Simulation summary

DFT (r2SCAN) run on AlB2-type TaB2 [P6/mmm] finished: conventional cell volume = 27.34 Å³, number of formula units Z = 1
r²SCAN+rVV10 run on CdIn2SnN4 [Pc, #7] finished: cell volume = 247.4 Å³, number of atoms in the cell = 16, volume per atom = 15.46 Å³
r²SCAN+rVV10 run on VO(AsO4) [P42/mbc, #135] finished: unit cell volume = 732.5 Å³, number of formula units Z = 8, volume per atom = 13.08 Å³
DFT-PBEsol run on WSiC2 [P3m1, #156] finished: cell volume V (Z = 2) = 91.79 Å³